Computed values

When LaAu2 [P6/mmm] is calculated with the RPA on formation and cohesion (on PBEsol's orbitals), the formation energy E_f at the RPA level is -0.76 eV/atom.
We ran the RPA on formation and cohesion (on PBE's orbitals) on K2CsP [Fm-3m] and found that its formation energy E_f at the RPA level is -0.29 eV/atom and its RPA cohesive energy is 1.72 eV/atom.